r2SCAN run on Ga2Au6Y (space group C2/m) finished: states at the Fermi level per eV per atom of its element (Y 4d) = 0.59, states at the Fermi level per eV per atom of its element (Au 5d) = 0.085, states at the Fermi level per eV per atom of its element (Ga 4s) = 0.095, states at the Fermi level per eV per atom of its element (Ga 4p) = 0.39
r2SCAN run on Ti3TaZn2 (space group Pmmm) finished: states at the Fermi level per eV per atom of its element (Ti 3d) = 0.97, states at the Fermi level per eV per atom of its element (Ta 5d) = 0.65, states at the Fermi level per eV per atom of its element (Zn 3d) = 0.014
r2SCAN run on CaPt2Zn5 (space group Immm) finished: states at the Fermi level per eV per atom of its element (Ca 3d) = 0.46, states at the Fermi level per eV per atom of its element (Pt 5d) = 0.19, states at the Fermi level per eV per atom of its element (Zn 3d) = 0.008
r2SCAN run on Y2AsS (space group R-3m) finished: states at the Fermi level per eV per atom of its element (Y 4d) = 0.50, states at the Fermi level per eV per atom of its element (As 4s) = 0.003, states at the Fermi level per eV per atom of its element (As 4p) = 0.079, states at the Fermi level per eV per atom of its element (S 3p) = 0.062
r2SCAN run on InTlBa2 (space group Amm2) finished: states at the Fermi level per eV per atom of its element (Ba 5d) = 0.24, states at the Fermi level per eV per atom of its element (Tl 6s) = 0.032, states at the Fermi level per eV per atom of its element (Tl 6p) = 0.20, states at the Fermi level per eV per atom of its element (In 5s) = 0.032, states at the Fermi level per eV per atom of its element (In 5p) = 0.22
r2SCAN run on Al5Ag5Sr2 (space group Amm2) finished: states at the Fermi level per eV per atom of its element (Sr 4d) = 0.48, states at the Fermi level per eV per atom of its element (Ag 4d) = 0.041, states at the Fermi level per eV per atom of its element (Al 3p) = 0.30
r2SCAN run on BiAuPd (space group I4mm) finished: states at the Fermi level per eV per atom of its element (Pd 4d) = 0.22, states at the Fermi level per eV per atom of its element (Au 5d) = 0.074, states at the Fermi level per eV per atom of its element (Bi 6s) = 0.028, states at the Fermi level per eV per atom of its element (Bi 6p) = 0.50
r2SCAN run on Tl3Er5 (space group P6_3/mcm) finished: states at the Fermi level per eV per atom of its element (Er 5d) = 1.05, states at the Fermi level per eV per atom of its element (Tl 6s) = 0.018, states at the Fermi level per eV per atom of its element (Tl 6p) = 0.79